Computed values

At the r2SCAN+U level, MnV2O7 (space group C2) (element: H) shows an average binding energy Eb of H in the voids of the host lattice of 1.59 eV per atom, a volumetric strain ΔV/V0 due to filling with H of 9.8 %, a hydrogen uptake in atoms per formula unit of 1, an E_hull of the H-filled phase (that phase excluded from the hull) of 4 meV/atom and a mean binding energy of the H atoms taken up on filling of 1.59 eV.